- B4 O8 U1 (C2/c): r2SCAN+U u$_{rms}$(U) along a at 298 K 0.056 Å, rms vibrational amplitude of U in the b direction at 298 K 0.063 Å, U c-axis RMS displacement at 298 K 0.054 Å, u$_{rms}$(B) along a at 298 K 0.060 Å, rms vibrational amplitude of B in the b direction at 298 K 0.057 Å, B c-axis RMS displacement at 298 K 0.060 Å
- Fe1 La1 Si2 (Cmcm): r²SCAN u$_{rms}$(La) along a at 298 K 0.067 Å, rms vibrational amplitude of La in the b direction at 298 K 0.074 Å, La c-axis RMS displacement at 298 K 0.069 Å, u$_{rms}$(Fe) along a at 298 K 0.085 Å, rms vibrational amplitude of Fe in the b direction at 298 K 0.072 Å, Fe c-axis RMS displacement at 298 K 0.078 Å
- F5 Fe1 K2 (Pnma): r2SCAN+U u$_{rms}$(F) along a at 298 K 0.156 Å, rms vibrational amplitude of F in the b direction at 298 K 0.143 Å, F c-axis RMS displacement at 298 K 0.142 Å
- Ba2 Bi1 O6 V1 (Cmc2$_1$): r²SCAN u$_{rms}$(V) along a at 298 K 0.104 Å, rms vibrational amplitude of V in the b direction at 298 K 0.114 Å, V c-axis RMS displacement at 298 K 0.099 Å, u$_{rms}$(O) along a at 298 K 0.141 Å, rms vibrational amplitude of O in the b direction at 298 K 0.149 Å, O c-axis RMS displacement at 298 K 0.129 Å
- S1 Ti2 (Pnnm): r²SCAN u$_{rms}$(Ti) along a at 298 K 0.063 Å, rms vibrational amplitude of Ti in the b direction at 298 K 0.063 Å, Ti c-axis RMS displacement at 298 K 0.063 Å, u$_{rms}$(S) along a at 298 K 0.063 Å, rms vibrational amplitude of S in the b direction at 298 K 0.067 Å, S c-axis RMS displacement at 298 K 0.061 Å
- D023-ZrGa$_3$: r²SCAN Zr c-axis RMS displacement at 298 K 0.065 Å, rms vibrational amplitude of zirconium in a direction perpendicular to c at 298 K 0.061 Å, Ga c-axis RMS displacement at 298 K 0.102 Å, rms vibrational amplitude of gallium in a direction perpendicular to c at 298 K 0.084 Å
- double perovskite Y2NiRuO6: r2SCAN+U u$_{rms}$(Y) along a at 298 K 0.071 Å, rms vibrational amplitude of Y in the b direction at 298 K 0.062 Å, Y c-axis RMS displacement at 298 K 0.071 Å, u$_{rms}$(Ni) along a at 298 K 0.066 Å, rms vibrational amplitude of Ni in the b direction at 298 K 0.065 Å, Ni c-axis RMS displacement at 298 K 0.062 Å
- Pt2 Se3 Tl1 (P$\bar{3}$m1): r²SCAN Tl c-axis RMS displacement at 298 K 0.130 Å, rms vibrational amplitude of thallium in a direction perpendicular to c at 298 K 0.142 Å, Pt c-axis RMS displacement at 298 K 0.132 Å, rms vibrational amplitude of platinum in a direction perpendicular to c at 298 K 0.084 Å, Se c-axis RMS displacement at 298 K 0.129 Å, rms vibrational amplitude of selenium in a direction perpendicular to c at 298 K 0.095 Å
- NiSO$_4$·H$_2$O (C2/c): r2SCAN+U u$_{rms}$(Ni) along a at 298 K 0.077 Å, rms vibrational amplitude of Ni in the b direction at 298 K 0.081 Å, Ni c-axis RMS displacement at 298 K 0.076 Å, u$_{rms}$(H) along a at 298 K 0.152 Å, rms vibrational amplitude of H in the b direction at 298 K 0.154 Å, H c-axis RMS displacement at 298 K 0.152 Å
- Pt1 S1 Si1 (Pca2$_1$): r²SCAN u$_{rms}$(Pt) along a at 298 K 0.054 Å, rms vibrational amplitude of Pt in the b direction at 298 K 0.054 Å, Pt c-axis RMS displacement at 298 K 0.054 Å, u$_{rms}$(Si) along a at 298 K 0.062 Å, rms vibrational amplitude of Si in the b direction at 298 K 0.062 Å, Si c-axis RMS displacement at 298 K 0.063 Å
- Fe1 S5 U2 (C2/c): r²SCAN u$_{rms}$(Fe) along a at 298 K 0.104 Å, rms vibrational amplitude of Fe in the b direction at 298 K 0.100 Å, Fe c-axis RMS displacement at 298 K 0.108 Å, u$_{rms}$(U) along a at 298 K 0.083 Å, rms vibrational amplitude of U in the b direction at 298 K 0.086 Å, U c-axis RMS displacement at 298 K 0.076 Å
- Al1 Ba3 H1 O4 (Pnma): r²SCAN u$_{rms}$(O) along a at 298 K 0.109 Å, rms vibrational amplitude of O in the b direction at 298 K 0.103 Å, O c-axis RMS displacement at 298 K 0.110 Å, u$_{rms}$(H) along a at 298 K 0.163 Å, rms vibrational amplitude of H in the b direction at 298 K 0.182 Å, H c-axis RMS displacement at 298 K 0.174 Å
- lead(II) phosphate (C2/c): r²SCAN u$_{rms}$(O) along a at 298 K 0.141 Å, rms vibrational amplitude of O in the b direction at 298 K 0.127 Å, O c-axis RMS displacement at 298 K 0.132 Å
- LaCrO4 (I41/amd): r2SCAN+U La c-axis RMS displacement at 298 K 0.062 Å, rms vibrational amplitude of lanthanum in a direction perpendicular to c at 298 K 0.090 Å, Cr c-axis RMS displacement at 298 K 0.058 Å, rms vibrational amplitude of chromium in a direction perpendicular to c at 298 K 0.089 Å, O c-axis RMS displacement at 298 K 0.087 Å, rms vibrational amplitude of oxygen in a direction perpendicular to c at 298 K 0.125 Å
- AgScSi2O6 (C2/c): r²SCAN u$_{rms}$(Si) along a at 298 K 0.064 Å, rms vibrational amplitude of Si in the b direction at 298 K 0.074 Å, Si c-axis RMS displacement at 298 K 0.064 Å, u$_{rms}$(O) along a at 298 K 0.083 Å, rms vibrational amplitude of O in the b direction at 298 K 0.094 Å, O c-axis RMS displacement at 298 K 0.087 Å
- Y2NBr2Cl (C2/m): r2SCAN+rVV10 u$_{rms}$(Br) along a at 298 K 0.108 Å, rms vibrational amplitude of Br in the b direction at 298 K 0.109 Å, Br c-axis RMS displacement at 298 K 0.101 Å, u$_{rms}$(Cl) along a at 298 K 0.107 Å, rms vibrational amplitude of Cl in the b direction at 298 K 0.105 Å, Cl c-axis RMS displacement at 298 K 0.108 Å
- Ca3 Ni1 O6 Ti1 (R$\bar{3}$c): r2SCAN+U Ca c-axis RMS displacement at 298 K 0.076 Å, rms vibrational amplitude of calcium in a direction perpendicular to c at 298 K 0.078 Å, Ni c-axis RMS displacement at 298 K 0.074 Å, rms vibrational amplitude of nickel in a direction perpendicular to c at 298 K 0.091 Å, Ti c-axis RMS displacement at 298 K 0.066 Å, rms vibrational amplitude of titanium in a direction perpendicular to c at 298 K 0.067 Å
- B1 Cr1 O4 Sn1 (Pnma): r2SCAN+U u$_{rms}$(Cr) along a at 298 K 0.066 Å, rms vibrational amplitude of Cr in the b direction at 298 K 0.054 Å, Cr c-axis RMS displacement at 298 K 0.061 Å, u$_{rms}$(Sn) along a at 298 K 0.081 Å, rms vibrational amplitude of Sn in the b direction at 298 K 0.079 Å, Sn c-axis RMS displacement at 298 K 0.071 Å
- As4 Be1 Sn2 Zn1 (I$\bar{4}$): r²SCAN Be c-axis RMS displacement at 298 K 0.102 Å, rms vibrational amplitude of beryllium in a direction perpendicular to c at 298 K 0.104 Å, Zn c-axis RMS displacement at 298 K 0.104 Å, rms vibrational amplitude of zinc in a direction perpendicular to c at 298 K 0.105 Å, Sn c-axis RMS displacement at 298 K 0.092 Å, rms vibrational amplitude of tin in a direction perpendicular to c at 298 K 0.092 Å
- Li2 Ni1 O8 W2 (P$\bar{1}$): r2SCAN+U u$_{rms}$(Li) along a at 298 K 0.114 Å, rms vibrational amplitude of Li in the b direction at 298 K 0.115 Å, Li c-axis RMS displacement at 298 K 0.110 Å, u$_{rms}$(Ni) along a at 298 K 0.069 Å, rms vibrational amplitude of Ni in the b direction at 298 K 0.071 Å, Ni c-axis RMS displacement at 298 K 0.072 Å
- K6IBr5 (C2/m): r2SCAN+rVV10 u$_{rms}$(Br) along a at 298 K 0.166 Å, rms vibrational amplitude of Br in the b direction at 298 K 0.166 Å, Br c-axis RMS displacement at 298 K 0.166 Å
- Mn1 O6 Sb1 V1 (Pbcn): r2SCAN+U u$_{rms}$(Sb) along a at 298 K 0.054 Å, rms vibrational amplitude of Sb in the b direction at 298 K 0.056 Å, Sb c-axis RMS displacement at 298 K 0.049 Å, u$_{rms}$(O) along a at 298 K 0.078 Å, rms vibrational amplitude of O in the b direction at 298 K 0.077 Å, O c-axis RMS displacement at 298 K 0.073 Å
- Fe1 Mg1 O14 P4 V1 (P1): r2SCAN+U u$_{rms}$(V) along a at 298 K 0.067 Å, rms vibrational amplitude of V in the b direction at 298 K 0.074 Å, V c-axis RMS displacement at 298 K 0.070 Å, u$_{rms}$(P) along a at 298 K 0.071 Å, rms vibrational amplitude of P in the b direction at 298 K 0.073 Å, P c-axis RMS displacement at 298 K 0.075 Å
- Sr7Os4O19 (C2/m): r²SCAN u$_{rms}$(Sr) along a at 298 K 0.090 Å, rms vibrational amplitude of Sr in the b direction at 298 K 0.097 Å, Sr c-axis RMS displacement at 298 K 0.085 Å, u$_{rms}$(Os) along a at 298 K 0.059 Å, rms vibrational amplitude of Os in the b direction at 298 K 0.063 Å, Os c-axis RMS displacement at 298 K 0.060 Å
- LaZnInS3 (Pnma): r²SCAN u$_{rms}$(La) along a at 298 K 0.103 Å, rms vibrational amplitude of La in the b direction at 298 K 0.085 Å, La c-axis RMS displacement at 298 K 0.102 Å, u$_{rms}$(Zn) along a at 298 K 0.101 Å, rms vibrational amplitude of Zn in the b direction at 298 K 0.126 Å, Zn c-axis RMS displacement at 298 K 0.127 Å
- Tl2TeI6 (P21/c): r2SCAN+rVV10 u$_{rms}$(I) along a at 298 K 0.192 Å, rms vibrational amplitude of I in the b direction at 298 K 0.190 Å, I c-axis RMS displacement at 298 K 0.183 Å
- Pd4 Sc5 Si6 (Immm): r²SCAN u$_{rms}$(Sc) along a at 298 K 0.078 Å, rms vibrational amplitude of Sc in the b direction at 298 K 0.075 Å, Sc c-axis RMS displacement at 298 K 0.072 Å, u$_{rms}$(Pd) along a at 298 K 0.069 Å, rms vibrational amplitude of Pd in the b direction at 298 K 0.068 Å, Pd c-axis RMS displacement at 298 K 0.076 Å
- SrFe2O4 (P21/m): r2SCAN+U u$_{rms}$(Sr) along a at 298 K 0.081 Å, rms vibrational amplitude of Sr in the b direction at 298 K 0.076 Å, Sr c-axis RMS displacement at 298 K 0.069 Å, u$_{rms}$(Fe) along a at 298 K 0.064 Å, rms vibrational amplitude of Fe in the b direction at 298 K 0.069 Å, Fe c-axis RMS displacement at 298 K 0.068 Å
- cryolite-type sodium hexafluoronickelate(III): r2SCAN+U u$_{rms}$(F) along a at 298 K 0.126 Å, rms vibrational amplitude of F in the b direction at 298 K 0.122 Å, F c-axis RMS displacement at 298 K 0.132 Å
- monoclinic fergusonite-type holmium niobate: r²SCAN u$_{rms}$(Ho) along a at 298 K 0.065 Å, rms vibrational amplitude of Ho in the b direction at 298 K 0.064 Å, Ho c-axis RMS displacement at 298 K 0.066 Å, u$_{rms}$(Nb) along a at 298 K 0.062 Å, rms vibrational amplitude of Nb in the b direction at 298 K 0.068 Å, Nb c-axis RMS displacement at 298 K 0.058 Å
- Ca2 Hf1 S4 (Cmmm): r²SCAN u$_{rms}$(Ca) along a at 298 K 0.098 Å, rms vibrational amplitude of Ca in the b direction at 298 K 0.105 Å, Ca c-axis RMS displacement at 298 K 0.086 Å, u$_{rms}$(Hf) along a at 298 K 0.100 Å, rms vibrational amplitude of Hf in the b direction at 298 K 0.080 Å, Hf c-axis RMS displacement at 298 K 0.081 Å
- SrZrGeO5 (C2/c): r²SCAN u$_{rms}$(Sr) along a at 298 K 0.120 Å, rms vibrational amplitude of Sr in the b direction at 298 K 0.071 Å, Sr c-axis RMS displacement at 298 K 0.180 Å, u$_{rms}$(Zr) along a at 298 K 0.070 Å, rms vibrational amplitude of Zr in the b direction at 298 K 0.072 Å, Zr c-axis RMS displacement at 298 K 0.065 Å